{"formula": "hexagonal caesium tetrafluoroaluminate (CsAlF4)", "sg": "P-62m", "xc": "DFT (r2SCAN)", "remark": "signs depend on the cell's orientation", "ions' part of the Pockels coefficient (r11) [pm/V]": -1.25}
{"formula": "monoclinic CdZn2Se3", "sg": "Cc", "xc": "r2SCAN and r2SCAN+rVV10", "remark": "signs depend on the cell's orientation", "ions' part of the Pockels coefficient (r33) [pm/V]": -0.48, "ions' part of the Pockels coefficient (r21) [pm/V]": -0.33, "ions' part of the Pockels coefficient (r11) [pm/V]": 0.29, "ions' part of the Pockels coefficient (r62) [pm/V]": -0.30, "ions' part of the Pockels coefficient (r23) [pm/V]": 0.28, "ions' part of the Pockels coefficient (r13) [pm/V]": 0.26}